| formula | space group | method | mean interband ε″ (800–2500 nm) |
|---|---|---|---|
| TaV2Fe3 | P4/mmm | r2SCAN meta-GGA | 50 |
| YCu2P2 | P-3m1 | r2SCAN meta-GGA | 8.0 |
| Y3RuZn2 | P4/mmm | r2SCAN meta-GGA | 18 |
| Ti3GaC | P2/m | r2SCAN meta-GGA | 24 |
| Ba2Ru2As2N | C2/m | r2SCAN meta-GGA | 21 |
| LaAgSi | Immm | r2SCAN meta-GGA | 28 |
| Y2C2F | C2/c | r2SCAN meta-GGA | 13 |
| Ca2CuGe3 | Pmm2 | r2SCAN meta-GGA | 15 |
| CaCu4As2 | P42/mnm | r2SCAN meta-GGA | 14 |